At the HSE06 level, Cd2BaAs2S6 in #64 shows a calculated direct gap Eg^dir of 2.51 eV and a bandgap calculated with spin–orbit coupling (SOC) of 2.43 eV.
According to BEEF-vdW, WLaO4 in #88 (remark: doubtful: it includes the strain energy of another functional's geometry) has a formation energy from the elements of -2.69 eV atom⁻¹.
At the revPBE+D3 level, trirutile nickel tantalate (remark: D3 may have made this false) shows a formation energy from the elements of -2.25 eV atom⁻¹.
According to r2SCAN, MgTe2O5 in #60 has a hole mass parallel to the c-axis of 0.35 m₀, a b-axis hole effective mass of 1.1 m₀ and an effective hole mass parallel to a of 1.5 m₀.